r²SCAN run on LaFeNi8Si4 [I4/mcm] finished: unit cell volume (56 atoms) = 696.6 Å³, volume per atom = 12.44 Å³
r²SCAN+rVV10 run on YGaGe [I41md] finished: cell volume V (Z = 4) = 244.1 Å³
MEAM (force field) run on Mn2Fe2Ni3 [Imm2] finished: conventional cell volume = 162.9 Å³, number of formula units Z = 2
r²SCAN run on TiW3O8 [P1] finished: unit cell volume = 131.5 Å³, number of formula units Z = 1